DFT results

1. AgGaSn₂ in #123: PBEsol cell volume V 86.68 Å³, number of atoms in the cell 4
2. cubic zinc monosulfide: PBEsol cell volume V 153.9 Å³, number of formula units Z 4
3. BeCdSSe in #156: optB86b-vdW cell volume V 83.90 Å³, number of atoms in the cell 4
4. Al₂NP in #115: PET-OMAD-S (machine-learned potential) cell volume V 59.10 Å³, number of formula units Z 1
5. VCoB3 in Cmcm: PBE cell volume V (20 atoms) 156.4 Å³, volume per atom 7.820 Å³
6. BaFeRhAs₂ in #119: r2SCAN+rVV10 cell volume V (10 atoms) 202.7 Å³
7. NaLiH₂ in #123: vdW-DF-cx cell volume V 46.47 Å³, number of formula units Z 1
8. MgCoNiSi2 in P4/nmm: PBEsol cell volume V (Z = 2) 135.7 Å³, volume per atom 13.57 Å³
9. CaFe₂Se₄ in #66: r2SCAN cell volume V 679.3 Å³, number of atoms in the cell 28
10. ordered Fe₅Sn₀.₅Si₀.₅ in #12: SevenNet-l3i5 (machine-learned potential) cell volume V 293.0 Å³, number of atoms in the cell 24
11. YVS4 in P-1: r2SCAN+D3(BJ) cell volume V (Z = 2) 291.7 Å³
12. rutile-type iridium(IV) oxide: optB88-vdW cell volume V 65.73 Å³, number of atoms in the cell 6, volume per atom 10.96 Å³
13. Zn₂Ga₃AlIn₂ in #71: PBEsol cell volume V 297.6 Å³, number of formula units Z 2
14. Zr₂NbSi₂ in #127: LDA cell volume V 169.4 Å³, number of atoms in the cell 10
15. Ca₃SeC₃ in #65: SevenNet-l3i5 (machine-learned potential) cell volume V 295.8 Å³, number of atoms in the cell 14
16. Hf5CuSn3 in P63/mcm: PBEsol cell volume V (18 atoms) 358.4 Å³, volume per atom 19.91 Å³
17. K₂Mn₂O₃ in #134: PBE cell volume V 250.0 Å³, number of formula units Z 2
18. BaCuSi₂As₃ in #11: r2SCAN+rVV10 cell volume V (14 atoms) 318.1 Å³
19. Rh₂CuAl₈ in #12: r2SCAN cell volume V (22 atoms) 328.6 Å³
20. CsK₄CuBi₂ in #166: PET-OMat-S (machine-learned potential) cell volume V (hexagonal axes) 982.4 Å³, number of atoms in the cell 24
21. Hf₂Ta₅Pd in #123: r2SCAN cell volume V 147.3 Å³, number of atoms in the cell 8
22. LaMoN₃ in #63: SevenNet-l3i5 (machine-learned potential) cell volume V 310.5 Å³, number of atoms in the cell 20
23. La5AuIn2 in I4/mcm: r2SCAN cell volume V (32 atoms) 1031 Å³
24. ScNbB₄ in #191: PBEsol cell volume V (6 atoms) 56.03 Å³, volume per atom 9.338 Å³
25. ZnSn₄S₅ in #139: PBEsol cell volume V 460.6 Å³, number of formula units Z 2, volume per atom 23.03 Å³
26. CH₂N₂ in #43: r2SCAN cell volume V 220.4 Å³, number of formula units Z 8
27. Sn₃WO₆ in #2: HSE06 cell volume V 349.6 Å³, number of atoms in the cell 20
28. KLi₂Cu₃As₂ in #166: r2SCAN+rVV10 cell volume V (hexagonal axes) 457.4 Å³, number of atoms in the cell 24
29. LaEuAl₃O₇ in #4: r2SCAN cell volume V 325.0 Å³, number of atoms in the cell 24
30. Ti₃Si in #223: r2SCAN cell volume V (8 atoms) 124.6 Å³
31. CaB₂PtO₆ in #148: SevenNet-l3i5 (machine-learned potential) cell volume V (hexagonal axes) 331.4 Å³, number of atoms in the cell 30
32. Li₇Zn₆Pb₃ in #215: r2SCAN cell volume V 270.9 Å³, number of atoms in the cell 16, volume per atom 16.93 Å³